Within r²SCAN, B4As3P (space group No. 8) is found to have a static dielectric constant ε_0 of 9.1.
RbLi2IBr2 (space group No. 11) was studied in r²SCAN + SOC, where its valence-band spin splitting Δ_v equals 0.00 meV, its α (VB spin splitting) equals 0.00 eV Å, its conduction-band spin splitting equals 0.00 meV and its conduction band spin splitting parameter α_c equals 0.00 eV Å.
Ti2Co2Zn (space group No. 127) was studied in r²SCAN, where its Néel transition temperature equals 179 K, its mean-field transition temperature T_MF equals 214 K, its spin wave (SW) bandwidth W_SW equals 370 meV and its fastest spin-wave speed equals 90 km/s.
RbGeBr3 (space group No. 33) was studied in r²SCAN+rVV10, where its C11 equals 19.1 GPa, its C12 equals 12.9 GPa, its C13 equals 6.2 GPa, its C22 equals 18.3 GPa, its C23 equals 8.5 GPa and its C33 equals 30.6 GPa.
PbS2 (space group No. 140) was studied in r²SCAN + SOC (remark: The undoped crystal's own electrons and holes change the coefficient by 10 μV/K or more up to 10¹⁸ per cm³ at 300 K, up to 10¹⁹ at 600 K and up to 10¹⁹ at 900 K, and the second set's often at heavier doping and lower temperature too. Those values, of which some even have their sign reversed, hang on the gap, and on giving electrons and holes the same relaxation time. r2SCAN usually makes a gap too narrow. HSE06 gives these bands a gap of 0.25 eV), where its Seebeck coefficient S of the undoped material at 300 K equals -48 uV/K, its Seebeck coefficient S of the undoped material at 600 K equals -47 uV/K and its Seebeck coefficient S of the undoped material at 900 K equals -44 uV/K.
Within r²SCAN, AgCd3 (space group No. 194) is found to have a G-modulus of 26 GPa and a Young's modulus of 70 GPa.
When ZnAs2 (P21/c) is measured, the band gap is 0.9 eV (298 K). Within DD-r²SCANH with spin-orbit coupling, ZnAs2 (space group P21/c) is found to have a calculated band gap E_g of 0.91 eV.
Rb2NaMnH6 (space group P-3m1) was studied in BLYP, where its net magnetization equals 0.20 μB/atom.